Al2SeS (space group P-6m2); PET-OMat-S+D3(BJ) (machine-learned potential); volume of the conventional unit cell 182.5 Å³; number of formula units Z 2
Ni₂Mn₃O₈ (space group R3̄m); r2SCAN+U; volume of the conventional unit cell (hexagonal axes) 394.3 Å³; number of formula units Z 3; volume per atom 10.11 Å³
Fe₂CoNi (space group P4/mmm); PET-OMat-S (machine-learned potential) (remark: doubtful: it relaxed to a cell whose proportions differ from the given one's by over 8%); volume of the conventional unit cell (Z = 1) 45.50 Å³
AuCuSn₂ (space group R3̄); PBEsol; volume of the conventional unit cell (hexagonal axes) 735.9 Å³; number of atoms in the cell 36
LaO (space group Fm3̄m); MACE-MPA-0 (machine-learned potential); volume of the conventional unit cell 132.6 Å³; number of formula units Z 4
cinnabar (HgS) (space group P3₂21); SCAN+rVV10; volume of the conventional unit cell 147.5 Å³; number of atoms in the cell 6
SrAlSiH (space group P3m1); PET-OMAD-S (machine-learned potential); volume of the conventional unit cell 73.48 Å³; number of formula units Z 1
ScRuCu2 (space group P4/mmm); r2SCAN; volume of the conventional unit cell 55.88 Å³; number of formula units Z 1
Hf₂ZrNi (space group P4/mmm); LDA; volume of the conventional unit cell 71.54 Å³; number of atoms in the cell 4; volume per atom 17.88 Å³
diamond-cubic Ge; GFN1-xTB (tight binding); volume of the conventional unit cell (8 atoms) 195.1 Å³; volume per atom 24.39 Å³
beta-Al₂TiO₅; PBEsol; volume of the conventional unit cell 325.7 Å³; number of atoms in the cell 32; volume per atom 10.18 Å³
Cd₅Zn₅S₂Se₈ (space group Cm); PET-MAD-S 1.6 (machine-learned potential); volume of the conventional unit cell 997.3 Å³; number of formula units Z 2
Ba₂Zn₄AlGaGe₂ (space group Amm2); PET-MAD-S 1.6 (machine-learned potential); volume of the conventional unit cell 434.4 Å³; number of atoms in the cell 20
La₅Se₄S (space group I4/mmm); PBEsol; volume of the conventional unit cell 534.4 Å³; number of formula units Z 2
bcc V; MACE-MPA-0 (machine-learned potential); volume of the conventional unit cell (2 atoms) 26.45 Å³
CrSnF₆ (space group R3̄); PBE; volume of the conventional unit cell (hexagonal axes) 382.2 Å³; number of atoms in the cell 24
Pd6NiAg (space group P4/mmm); PBEsol; volume of the conventional unit cell (Z = 1) 114.5 Å³
HfZrSnN (space group P6̄m2); r2SCAN-L; volume of the conventional unit cell (Z = 2) 136.3 Å³
Pt₃Zn₃Sn₂ (space group Pmm2); PET-MAD-S 1.6 (machine-learned potential); volume of the conventional unit cell (Z = 1) 137.0 Å³
TiNi₂Al₅ (space group P4/mmm); r2SCAN; volume of the conventional unit cell (Z = 1) 109.8 Å³
C₁₄H₄Br₆N₄ (space group P1̄); PET-MAD-S 1.6+D3(BJ) (machine-learned potential); volume of the conventional unit cell (Z = 1) 422.9 Å³; volume per atom 15.10 Å³
AgGaTe2 (space group I-42d); PBE; volume of the conventional unit cell 516.2 Å³; number of atoms in the cell 16
YTeBr (space group Pmmn); r2SCAN+D4; volume of the conventional unit cell 211.2 Å³; number of atoms in the cell 6
CdAl₂SnO₆ (space group P6̄m2); LDA; volume of the conventional unit cell (10 atoms) 119.2 Å³
rock-salt BaO (space group Fm3̄m); PBEsol; volume of the conventional unit cell (8 atoms) 165.4 Å³
BaSrZrTiO6 (space group Pmm2); PBEsol; volume of the conventional unit cell 132.6 Å³; number of formula units Z 1
PtPd5Ni6 (space group Pmm2); EAM (force field); volume of the conventional unit cell 155.8 Å³; number of formula units Z 1; volume per atom 12.98 Å³
Ag₆Mo₁₀O₃₃ (space group P1̄); r2SCAN+D3; volume of the conventional unit cell 641.4 Å³; number of formula units Z 1
chalcopyrite-type ZnSiP₂; WC; volume of the conventional unit cell 304.8 Å³; number of formula units Z 4; volume per atom 19.05 Å³
K3TeF (space group Pm-3m); r2SCAN+rVV10; volume of the conventional unit cell 141.6 Å³; number of atoms in the cell 5
Mn2ZnGa2 (space group C2/m); r2SCAN; volume of the conventional unit cell 156.1 Å³; number of formula units Z 2
Tl4SeS (space group R-3m); PBEsol; volume of the conventional unit cell (hexagonal axes, 36 atoms) 1088 Å³; volume per atom 30.22 Å³